| Compound | Space group | Method | ε_2^inter(0.5 eV) | ε_2^inter(0.75 eV) | ε_2^inter(1 eV) | ε_2^inter(1.25 eV) | ε_2^inter(1.5 eV) | ε_2^inter(2 eV) |
|---|---|---|---|---|---|---|---|---|
| IrMgSr2 | R3m | r²SCAN+rVV10 | 14 | 24 | 21 | 16 | 14 | 12 |